hexagonal TaVN2 (P-6m2) | SevenNet-0 (machine-learned potential) | volume of the unit cell 41.07 Å³ | number of atoms in the cell 4
cubic Sc4S3N (Pm-3m) | DFT (PBEsol) | unit cell volume (8 atoms) 125.3 Å³ | volume per atom 15.67 Å³
TlVN2 (Fd-3m) | SG4 | unit cell volume 548.3 Å³ | number of atoms in the cell 32
RbCOF3 (P21/c) | SevenNet-l3i5 (machine-learned potential) | cell volume (Z = 4) 400.8 Å³ | volume per atom 16.70 Å³
rhombohedral Sb2ScFeO6 (R3m) | DFT (PBEsol) (remark: not the ground state) | unit cell volume (hexagonal axes) 413.5 Å³ | number of atoms in the cell 30 | volume per atom 13.78 Å³
CuHgSbSe3 (Cmc21) | DFT (r2SCAN) | unit cell volume 637.4 Å³ | number of formula units Z 4
triclinic SiCO4 (P1) | DFT (r2SCAN) | volume of the conventional unit cell (Z = 2) 141.8 Å³
tetragonal Mg4GaSn (P4/mmm) | DFT (LDA) | unit cell volume 138.1 Å³ | number of atoms in the cell 6
hexagonal Pd3InSn2 (P-6m2) | PET-OMat-S (machine-learned potential) | unit cell volume (6 atoms) 125.9 Å³
CdAl2SeS3 (P1) | DFT (r2SCAN) | conventional cell volume 165.0 Å³ | number of formula units Z 1 | volume per atom 23.57 Å³
monoclinic Ge3Si3N8 (Cc) | DFT (PBEsol) | volume of the unit cell (56 atoms) 642.2 Å³
rhombohedral Tl2Sn(BO3)2 (R-3m) | hybrid DFT (HSE06) | volume of the conventional unit cell (hexagonal axes, 33 atoms) 516.1 Å³ | volume per atom 15.64 Å³
tetragonal Y2ScInO (P4/mmm) | optB88-vdW | volume of the conventional unit cell (5 atoms) 101.6 Å³
trigonal Mo3RuN4 (P-3m1) | DFT (LDA) | unit cell volume (Z = 1) 76.77 Å³
cubic Li3ReH6 (Fm-3m) | PET-OMat-S (machine-learned potential) | unit cell volume (40 atoms) 364.3 Å³
2H-tantalum disulphide (P6_3/mmc) | optB88-vdW | unit cell volume 118.1 Å³ | number of atoms in the cell 6